{"formula": "Ru1 Ta3 V2", "sg": "P4/mmm", "xc": "r2SCAN", "energy above hull [meV/atom]": 56, "cohesive energy [eV/atom]": 6.82, "states at Fermi level [per eV per atom]": 0.87, "unenhanced Sommerfeld coefficient [mJ/(mol K²)]": 12.36, "density [g/cm³]": 13.23, "formation energy with spin-orbit coupling [eV/atom]": -0.238}
{"formula": "Eu5Zr3S12", "sg": "P-62m", "xc": "r2SCAN", "energy above hull [meV/atom]": 0.0, "cohesive energy [eV/atom]": 5.30, "states at Fermi level [per eV per atom]": 0.94, "unenhanced Sommerfeld coefficient [mJ/(mol K²)]": 44.2, "density [g/cm³]": 5.06}
{"formula": "Co1 Hf1 Pd1 Zn1", "sg": "F-43m", "xc": "r2SCAN", "energy above hull [meV/atom]": 47, "cohesive energy [eV/atom]": 4.62, "states at Fermi level [per eV per atom]": 0.33, "unenhanced Sommerfeld coefficient [mJ/(mol K²)]": 3.16, "density [g/cm³]": 11.35, "formation energy with spin-orbit coupling [eV/atom]": -0.459}
{"formula": "B2 Ir3 Th1", "sg": "P6/mmm", "xc": "r2SCAN", "energy above hull [meV/atom]": 23, "cohesive energy [eV/atom]": 7.36, "states at Fermi level [per eV per atom]": 0.31, "unenhanced Sommerfeld coefficient [mJ/(mol K²)]": 4.32, "density [g/cm³]": 16.49, "formation energy with spin-orbit coupling [eV/atom]": -0.732}
{"formula": "LiSrPdP2", "sg": "I-4m2", "xc": "r2SCAN", "energy above hull [meV/atom]": 0.0, "cohesive energy [eV/atom]": 3.84, "states at Fermi level [per eV per atom]": 0.23, "unenhanced Sommerfeld coefficient [mJ/(mol K²)]": 2.70, "density [g/cm³]": 4.97}
{"formula": "Rh1 Sr6 Zn2", "sg": "P2_1/c", "xc": "r2SCAN", "energy above hull [meV/atom]": 71, "cohesive energy [eV/atom]": 2.27, "states at Fermi level [per eV per atom]": 0.72, "unenhanced Sommerfeld coefficient [mJ/(mol K²)]": 15.21, "density [g/cm³]": 3.59}
{"formula": "Au1 Ba2 Hf1 Te5", "sg": "Cmc2_1", "xc": "r2SCAN+rVV10", "energy above hull [meV/atom]": 57, "cohesive energy [eV/atom]": 4.28, "states at Fermi level [per eV per atom]": 0.27, "unenhanced Sommerfeld coefficient [mJ/(mol K²)]": 5.76, "density [g/cm³]": 7.07, "formation energy with spin-orbit coupling [eV/atom]": -1.225}
{"formula": "spinel CuV2S4", "xc": "r2SCAN", "energy above hull [meV/atom]": 20, "cohesive energy [eV/atom]": 4.58, "states at Fermi level [per eV per atom]": 0.53, "unenhanced Sommerfeld coefficient [mJ/(mol K²)]": 8.75, "density [g/cm³]": 4.07, "measured": "density = 4.12 g/cm³ (spinel, X-ray density)"}
{"formula": "ordered Sn3AsTe0.5Se1.5", "sg": "C2/m", "xc": "r2SCAN+rVV10", "energy above hull [meV/atom]": 67, "cohesive energy [eV/atom]": 3.38, "states at Fermi level [per eV per atom]": 0.40, "unenhanced Sommerfeld coefficient [mJ/(mol K²)]": 5.64, "density [g/cm³]": 6.45, "formation energy with spin-orbit coupling [eV/atom]": -0.243}
{"formula": "Al1 V8 W3", "sg": "R3m", "xc": "r2SCAN", "energy above hull [meV/atom]": 99, "cohesive energy [eV/atom]": 5.44, "states at Fermi level [per eV per atom]": 0.93, "unenhanced Sommerfeld coefficient [mJ/(mol K²)]": 26.4, "density [g/cm³]": 9.75, "formation energy with spin-orbit coupling [eV/atom]": -0.030}
{"formula": "Fe1 In5 Sc1", "sg": "P4/mmm", "xc": "r2SCAN", "energy above hull [meV/atom]": 43, "cohesive energy [eV/atom]": 3.15, "states at Fermi level [per eV per atom]": 0.32, "unenhanced Sommerfeld coefficient [mJ/(mol K²)]": 5.25, "density [g/cm³]": 7.36}
{"formula": "Ce2RuAl", "sg": "P63cm", "xc": "r2SCAN", "energy above hull [meV/atom]": 0.0, "cohesive energy [eV/atom]": 4.99, "states at Fermi level [per eV per atom]": 1.06, "unenhanced Sommerfeld coefficient [mJ/(mol K²)]": 9.96, "density [g/cm³]": 7.80}